First-principles data

At the r2SCAN+rVV10 level, Hf$_3$SnS$_5$Se$_3$ (P3m1) shows a unit cell volume of 284.1 Å³, a number of formula units Z of 1 and a volume per atom of 23.67 Å³.
At the PBEsol level, Ti2MoGa2 (P4/mbm) shows a unit cell volume (10 atoms) of 153.4 Å³.
At the r2SCAN level, FeCoNi$_2$ (Cmcm) shows a unit cell volume of 172.8 Å³, a number of formula units Z of 4 and a volume per atom of 10.80 Å³.
At the PBEsol level, In$_2$Ga$_4$As$_5$P (Cm) shows a unit cell volume (Z = 2) of 575.3 Å³.